NaAlVCl6 [P-31c] by r²SCAN+U → field gradient Vzz (Cl) -10.0 ×10²¹ V/m², field gradient's asymmetry (Cl) 0.80, quadrupole coupling size (Cl) 19.8 MHz, highest NQR line (Cl) 10.9 MHz